With MACE-MPA-0 (machine-learned potential), we obtain for hexagonal Ti4ZnInO2 (P-6m2, #187) a unit cell volume (Z = 1) of 109.9 Å³ and a volume per atom of 13.73 Å³.